Simulation summary

HSEsol predicts that GeS [P6_3mc] has a unit cell volume (4 atoms) of 113.6 Å³.